[PBEsol] In2GeTe in I-42d, compare: mixture: V_PBEsol = 32.24 Å3/atom, energy of formation ΔEf (GGA-PBEsol) = -0.103 eV per atom